DFT results

1. AuRb2As (P3_121): DFT (r2SCAN) crystallographic density Dx 5.09 g/cm³, energy relative to the most stable decomposition products 35 meV atom⁻¹, energy of cohesion 2.51 eV atom⁻¹
2. Rh2GdGeSi (P4/nmm): DFT (r2SCAN) crystallographic density Dx 9.07 g/cm³, energy relative to the most stable decomposition products 5 meV atom⁻¹, energy of cohesion 5.75 eV atom⁻¹, density of states at the Fermi level 0.29 per eV per atom
3. Nb2FeS4 (Pc): r²SCAN+rVV10 crystallographic density Dx 5.14 g/cm³, energy of cohesion 5.53 eV atom⁻¹
4. LaPtGe (Pnma), no spin: DFT (r2SCAN) crystallographic density Dx 10.31 g/cm³, energy of cohesion 5.64 eV atom⁻¹, density of states at the Fermi level 0.758 per eV per atom
5. Be2Ir5MgB2 (Cmmm): DFT-PBEsol crystallographic density Dx 14.38 g/cm³, density of states at the Fermi level 0.34 per eV per atom
6. WAgF8 (Pm): r²SCAN+U crystallographic density Dx 5.04 g/cm³, energy relative to the most stable decomposition products 106 meV atom⁻¹
7. Ca2FeO3Cl (P4/nmm): DFT-PBE crystallographic density Dx 3.46 g/cm³, energy relative to the most stable decomposition products 10 meV atom⁻¹, energy of cohesion 5.06 eV atom⁻¹
8. Zn3Fe (I4/mmm): DFT (r2SCAN) crystallographic density Dx 7.90 g/cm³, energy of cohesion 2.23 eV atom⁻¹, density of states at the Fermi level 0.518 per eV per atom
9. HgI4 (P-4m2): DFT (r2SCAN) crystallographic density Dx 5.11 g/cm³, energy relative to the most stable decomposition products 71 meV atom⁻¹, energy of cohesion 1.25 eV atom⁻¹, density of states at the Fermi level 0.18 per eV per atom
10. β-lithium aluminate: DFT (r2SCAN) crystallographic density Dx 2.72 g/cm³, energy relative to the most stable decomposition products 6 meV atom⁻¹, energy of cohesion 5.68 eV atom⁻¹; vs experiment: density 2.685 g/cm³ (β, orthorhombic)
11. CoNaF3 (R3c): r²SCAN+U crystallographic density Dx 3.82 g/cm³, energy relative to the most stable decomposition products 14 meV atom⁻¹
12. Ru2SrGe2 (I4/mmm): DFT-PBE crystallographic density Dx 7.36 g/cm³, energy relative to the most stable decomposition products -123 meV atom⁻¹, energy of cohesion 4.99 eV atom⁻¹, density of states at the Fermi level 0.40 per eV per atom
13. Rh6MoLi (P-6m2): DFT (r2SCAN) crystallographic density Dx 10.96 g/cm³, energy relative to the most stable decomposition products 31 meV atom⁻¹, energy of cohesion 5.15 eV atom⁻¹, density of states at the Fermi level 0.66 per eV per atom
14. Fe3BiO6 (R3): r²SCAN+U crystallographic density Dx 6.91 g/cm³, energy relative to the most stable decomposition products 73 meV atom⁻¹
15. ScY3O6 (R-3): DFT-PBE crystallographic density Dx 4.73 g/cm³, energy relative to the most stable decomposition products -4 meV atom⁻¹, energy of cohesion 7.12 eV atom⁻¹
16. orthorhombic germanium monosulfide (Pnma): r²SCAN+rVV10 crystallographic density Dx 4.12 g/cm³, energy relative to the most stable decomposition products 20 meV atom⁻¹, energy of cohesion 3.85 eV atom⁻¹; vs experiment: density 4.24 g/cm³ (orthorhombic), cohesive energy 3.71 eV per atom (heats of formation)
17. Ti2HfTe (P4/mmm): DFT (r2SCAN) crystallographic density Dx 8.72 g/cm³, energy relative to the most stable decomposition products 150 meV atom⁻¹, energy of cohesion 4.79 eV atom⁻¹, density of states at the Fermi level 0.64 per eV per atom
18. IrVSb (F-43m): DFT (r2SCAN) crystallographic density Dx 10.74 g/cm³, energy relative to the most stable decomposition products 71 meV atom⁻¹, energy of cohesion 5.21 eV atom⁻¹, density of states at the Fermi level 0.51 per eV per atom
19. potassium sulfate (Cmc2_1): DFT-PBE crystallographic density Dx 2.31 g/cm³, energy relative to the most stable decomposition products 24 meV atom⁻¹, energy of cohesion 4.31 eV atom⁻¹; vs experiment: K2SO4 (α): density 2.66 g/cm³ (293 K)
20. Al5Ga2Ni6 (P4/mmm): DFT (r2SCAN) crystallographic density Dx 6.46 g/cm³, energy relative to the most stable decomposition products 26 meV atom⁻¹, energy of cohesion 4.55 eV atom⁻¹, density of states at the Fermi level 0.39 per eV per atom
21. BeBa2Si2O7 (P-42_1m): DFT (r2SCAN) crystallographic density Dx 4.50 g/cm³, energy relative to the most stable decomposition products 57 meV atom⁻¹, energy of cohesion 6.24 eV atom⁻¹
22. Li6O5 (P-3m1): DFT (r2SCAN) crystallographic density Dx 2.17 g/cm³, energy of cohesion 3.72 eV atom⁻¹
23. europium oxyiodide (P4/nmm): r²SCAN+rVV10 crystallographic density Dx 6.67 g/cm³, energy relative to the most stable decomposition products -86 meV atom⁻¹, energy of cohesion 4.77 eV atom⁻¹, density of states at the Fermi level 0.69 per eV per atom
24. MoWNSi (Pmm2): DFT (r2SCAN) crystallographic density Dx 10.47 g/cm³, mean nearest-neighbour distance 2.265 Å, unit-cell parameter a 2.786 Å, b lattice parameter 2.978 Å, c lattice constant 6.155 Å, mean N-site bond distance (CN = 6) 2.168 Å